Q: What does r²SCAN give for Sc<sub>3</sub>Ru<sub>2</sub>PdIn<sub>3</sub> (space group P-62m, #189)?
A: The mean Bader basin volume V<sub>Bader</sub> of Sc is 11.4 Å^3, the mean Bader basin volume V<sub>Bader</sub> of Ru is 25.6 Å^3, the mean Bader basin volume V<sub>Bader</sub> of Pd is 21.3 Å^3 and the mean Bader basin volume V<sub>Bader</sub> of In is 21.1 Å^3.

Task: estimate the r²SCAN+rVV10 result for glassy Si<sub>0.76</sub>Al<sub>0.24</sub>O<sub>1.414</sub>N<sub>0.31</sub> (remark: a learned potential made the glass).
Answer: material density 2.56 g/cc

Q: What does HSE give for substitutional Zn on the In site in Mg<sub>4</sub>Pt<sub>2</sub>InAl (space group P-6m2, #187) (1 in 4) (remark: doubtful: it includes the strain energy of another functional's geometry)?
A: The energy of substitution is 0.04 eV.

Task: estimate the r²SCAN result for Ca<sub>3</sub>Ag<sub>8</sub>Sn (space group R3m, #160).
Answer: D(E<sub>F</sub>) with spin-orbit interaction 0.31 per eV per atom